Computed values

Within r2SCAN meta-GGA, Ir1 La1 Ni2 (R3m) is found to have a computed VBM–CBM gap of 0.00 eV.
La2 N5 W2 (P4/mmm) was studied in r2SCAN meta-GGA, where its reflectance dip wavelength equals 390 nm and its reflectance at the dip equals 31 %.